Calculated properties

| Formula | Method | Remark | Result |
|---|---|---|---|
| interface between Ir3Be and HfO2 | r2SCAN with HSE06 band edges | a learned potential made the glass; doubtful | p-type barrier height 3.403 eV |
| pyrite-type SiN2 | DFT-r2SCAN | - | minimum N–N interatomic distance 1.47 Å; closest Si–N contact distance 1.89 Å |